DFT results

PuAuCd₂O₆ [C2/m, No. 12]; r²SCAN+U; energy above hull: 42 meV/atom; density: 8.51 g/cm³
CaAgSb [Pnma]; r²SCAN + spin-orbit coupling (remark: The undoped crystal's own electrons and holes change the coefficient by 10 μV/K or more up to 10¹⁸ per cm³ at 300 K, up to 10¹⁹ at 600 K and up to 10¹⁹ at 900 K, and the second set's often at heavier doping and lower temperature too. Those values hang on the gap, and on giving electrons and holes the same relaxation time. r2SCAN usually makes a gap too narrow. HSE06 gives these bands a gap of 0.33 eV); undoped Seebeck coefficient with scattering by density of states (300 K): 210 μV/K; undoped Seebeck coefficient with scattering by density of states (600 K): 132 μV/K; undoped Seebeck coefficient with scattering by density of states (900 K): 100 μV/K
Y3Rh3In2Sn [Amm2]; r2SCAN; elastic constant (C44): 19.1 GPa; elastic constant (C55): 49.5 GPa; elastic constant (C66): 50.5 GPa
Ti₈BaO₁₆ [C2/c, No. 15]; r²SCAN+U; elastic constant (C11): 160 GPa; elastic constant (C12): 74.6 GPa; elastic constant (C13): 137 GPa; elastic constant (C22): 293 GPa; elastic constant (C23): 101 GPa; elastic constant (C33): 191 GPa
ZrRh4Al5 [P4/mmm]; r2SCAN; states at the Fermi level per eV per atom of its element (Zr 4d): 0.65; states at the Fermi level per eV per atom of its element (Rh 4d): 0.31; states at the Fermi level per eV per atom of its element (Al 3p): 0.14
GaHf₂C (101̄1) surface [P6₃/mmc, No. 194], outermost layer half a layer of C, subsurface Ga; r2SCAN; outer atoms move out from slab middle (C): -0.34 Å
SrMgSn2Cl8 [P2/m], 119Sn Mössbauer spectrum; r²SCAN+rVV10; isomer shift against CaSnO3 or SnO2 (Sn): 4.41 mm/s; quadrupole splitting (Sn): -0.11 mm/s; field gradient Vzz (Sn): 1.21 ×10²¹ V/m²; field gradient's asymmetry (Sn): 0.80
MnBaO₃ [P6₃mc, No. 186]; r²SCAN0; formation energy: -2.46 eV per atom